Compound  Space group  Case  Functional  Remark  Result
Na2S2O7 (sodium disulfate)  P-1  electrons in the conduction band  r2SCAN + spin-orbit coupling  -  highest power factor normalised by the relaxation time at 300 K 3.2 ×10¹⁰ W/(m K² s); highest power factor normalised by the relaxation time at 600 K 8.7 ×10¹⁰ W/(m K² s); highest power factor normalised by the relaxation time at 900 K 16 ×10¹⁰ W/(m K² s)
Ba6TeSe3S2  C2/m  p-type carriers  r2SCAN + spin-orbit coupling  -  highest power factor normalised by the relaxation time at 300 K 4.8 ×10¹⁰ W/(m K² s); highest power factor normalised by the relaxation time at 600 K 11 ×10¹⁰ W/(m K² s); highest power factor normalised by the relaxation time at 900 K 19 ×10¹⁰ W/(m K² s)
Zn2Sn2Sb3As  C2  p-type carriers  r2SCAN + spin-orbit coupling  The undoped crystal's own electrons and holes change the coefficient by 10 μV/K or more up to 10¹⁸ per cm³ at 300 K, up to 10¹⁹ at 600 K and up to 10²⁰ at 900 K, and the second set's often at heavier doping and lower temperature too. Those values, of which some even have their sign reversed, hang on the gap, and on giving electrons and holes the same relaxation time. r2SCAN usually makes a gap too narrow. HSE06 gives these bands a gap of 0.35 eV  highest power factor normalised by the relaxation time at 300 K 4.3 ×10¹⁰ W/(m K² s); highest power factor normalised by the relaxation time at 600 K 17 ×10¹⁰ W/(m K² s); highest power factor normalised by the relaxation time at 900 K 34 ×10¹⁰ W/(m K² s)
Zr2SeS3  C2/m  p-type carriers  HSE06 + spin-orbit coupling  -  highest power factor normalised by the relaxation time at 300 K 11 ×10¹⁰ W/(m K² s); highest power factor normalised by the relaxation time at 600 K 24 ×10¹⁰ W/(m K² s); highest power factor normalised by the relaxation time at 900 K 36 ×10¹⁰ W/(m K² s)
AgInGeS4  I-4  p-type carriers  HSE06 + spin-orbit coupling  -  highest power factor normalised by the relaxation time at 300 K 33 ×10¹⁰ W/(m K² s); highest power factor normalised by the relaxation time at 600 K 43 ×10¹⁰ W/(m K² s); highest power factor normalised by the relaxation time at 900 K 44 ×10¹⁰ W/(m K² s)
GaTaO4 (gallium tantalate)  Cmmm  p-type carriers  r2SCAN + spin-orbit coupling  -  highest power factor normalised by the relaxation time at 300 K 5.4 ×10¹⁰ W/(m K² s); highest power factor normalised by the relaxation time at 600 K 16 ×10¹⁰ W/(m K² s); highest power factor normalised by the relaxation time at 900 K 33 ×10¹⁰ W/(m K² s)
Ba2Mg3F10  C2/m  p-type carriers  HSE06 + spin-orbit coupling  The holes are so heavy that they may hop rather than move in bands, which the calculation assumes  highest power factor normalised by the relaxation time at 300 K 2.7 ×10¹⁰ W/(m K² s); highest power factor normalised by the relaxation time at 600 K 3.0 ×10¹⁰ W/(m K² s)
CaGaSbO5  C2/c  electrons in the conduction band  r2SCAN + spin-orbit coupling  -  highest power factor normalised by the relaxation time at 300 K 2.5 ×10¹⁰ W/(m K² s); highest power factor normalised by the relaxation time at 600 K 6.8 ×10¹⁰ W/(m K² s); highest power factor normalised by the relaxation time at 900 K 12 ×10¹⁰ W/(m K² s)
Al2S3 (aluminium sulfide)  I4_1/amd  electrons in the conduction band  HSE06 + spin-orbit coupling  -  highest power factor normalised by the relaxation time at 300 K 6.5 ×10¹⁰ W/(m K² s); highest power factor normalised by the relaxation time at 600 K 20 ×10¹⁰ W/(m K² s); highest power factor normalised by the relaxation time at 900 K 35 ×10¹⁰ W/(m K² s)
AgAlSeS  I2_12_12_1  electrons in the conduction band  r2SCAN + spin-orbit coupling  -  highest power factor normalised by the relaxation time at 300 K 1.9 ×10¹⁰ W/(m K² s); highest power factor normalised by the relaxation time at 600 K 5.1 ×10¹⁰ W/(m K² s); highest power factor normalised by the relaxation time at 900 K 9.1 ×10¹⁰ W/(m K² s)
antarcticite (CaCl2·6H2O)  -  p-type carriers  r2SCAN + spin-orbit coupling  -  highest power factor normalised by the relaxation time at 300 K 16 ×10¹⁰ W/(m K² s); highest power factor normalised by the relaxation time at 600 K 25 ×10¹⁰ W/(m K² s); highest power factor normalised by the relaxation time at 900 K 28 ×10¹⁰ W/(m K² s)
As2Te2S  P-1  electrons in the conduction band  HSE06 + spin-orbit coupling  -  largest ratio of power factor to scattering time at 300 K with a thermopower of at least 100 μV/K in magnitude 14 ×10¹⁰ W/(m K² s)
K2LiBO3  C2  electrons in the conduction band  r2SCAN + spin-orbit coupling  -  highest power factor normalised by the relaxation time at 300 K 3.1 ×10¹⁰ W/(m K² s); highest power factor normalised by the relaxation time at 600 K 8.5 ×10¹⁰ W/(m K² s); highest power factor normalised by the relaxation time at 900 K 15 ×10¹⁰ W/(m K² s)
CaMg2WN4  Pmn2_1  electrons in the conduction band  HSE06 + spin-orbit coupling  -  largest ratio of power factor to scattering time at 300 K with a thermopower of at least 100 μV/K in magnitude 5.6 ×10¹⁰ W/(m K² s)
AgGe2As3  Cc  electrons in the conduction band  HSE06 + spin-orbit coupling  -  largest ratio of power factor to scattering time at 900 K with a thermopower of at least 100 μV/K in magnitude 30 ×10¹⁰ W/(m K² s)
Y3IrO6  R-3  electrons in the conduction band  HSE06 + spin-orbit coupling  The electrons are so heavy that they may hop rather than move in bands, which the calculation assumes  highest power factor normalised by the relaxation time at 300 K 13 ×10¹⁰ W/(m K² s); highest power factor normalised by the relaxation time at 600 K 13 ×10¹⁰ W/(m K² s); highest power factor normalised by the relaxation time at 900 K 12 ×10¹⁰ W/(m K² s)
YBiO3  C2/m  electrons  r2SCAN + spin-orbit coupling  -  highest power factor normalised by the relaxation time at 300 K 8.7 ×10¹⁰ W/(m K² s); highest power factor normalised by the relaxation time at 600 K 21 ×10¹⁰ W/(m K² s); highest power factor normalised by the relaxation time at 900 K 36 ×10¹⁰ W/(m K² s)
BaCaTa2O7  Immm  holes  r2SCAN + spin-orbit coupling  -  highest power factor normalised by the relaxation time at 300 K 10 ×10¹⁰ W/(m K² s); highest power factor normalised by the relaxation time at 600 K 15 ×10¹⁰ W/(m K² s); highest power factor normalised by the relaxation time at 900 K 20 ×10¹⁰ W/(m K² s)
Zn4TeSe3  R3m  electrons in the conduction band  HSE06 + spin-orbit coupling  -  highest power factor normalised by the relaxation time at 300 K 1.5 ×10¹⁰ W/(m K² s); highest power factor normalised by the relaxation time at 600 K 4.0 ×10¹⁰ W/(m K² s); highest power factor normalised by the relaxation time at 900 K 7.3 ×10¹⁰ W/(m K² s)
hexagonal Rb3Bi  P63/mmc  electrons  r2SCAN + spin-orbit coupling  The undoped crystal's own electrons and holes change the coefficient by 10 μV/K or more up to 10¹⁸ per cm³ at 300 K, up to 10¹⁹ at 600 K and up to 10¹⁹ at 900 K, and the second set's often at heavier doping and lower temperature too. Those values hang on the overlap, and on giving electrons and holes the same relaxation time. r2SCAN can close a real gap. HSE06 gives these bands no gap  highest power factor normalised by the relaxation time at 600 K 2.8 ×10¹⁰ W/(m K² s); highest power factor normalised by the relaxation time at 900 K 6.0 ×10¹⁰ W/(m K² s)
Mg4TiN4  P-1  p-type carriers  HSE06 + spin-orbit coupling  -  highest power factor normalised by the relaxation time at 300 K 15 ×10¹⁰ W/(m K² s); highest power factor normalised by the relaxation time at 600 K 22 ×10¹⁰ W/(m K² s); highest power factor normalised by the relaxation time at 900 K 26 ×10¹⁰ W/(m K² s)
KSn(SO4)F  P-1  electrons in the conduction band  HSE06 + spin-orbit coupling  -  highest power factor normalised by the relaxation time at 300 K 18 ×10¹⁰ W/(m K² s); highest power factor normalised by the relaxation time at 600 K 34 ×10¹⁰ W/(m K² s); highest power factor normalised by the relaxation time at 900 K 44 ×10¹⁰ W/(m K² s)
Zn2Sn2SbAs3  C2  p-type carriers  HSE06 + spin-orbit coupling  -  highest power factor normalised by the relaxation time at 300 K 5.8 ×10¹⁰ W/(m K² s); highest power factor normalised by the relaxation time at 600 K 22 ×10¹⁰ W/(m K² s); highest power factor normalised by the relaxation time at 900 K 44 ×10¹⁰ W/(m K² s)
Nb2SbO7F  Cmmm  p-type carriers  HSE06 + spin-orbit coupling  -  highest power factor normalised by the relaxation time at 300 K 16 ×10¹⁰ W/(m K² s); highest power factor normalised by the relaxation time at 600 K 32 ×10¹⁰ W/(m K² s); highest power factor normalised by the relaxation time at 900 K 44 ×10¹⁰ W/(m K² s)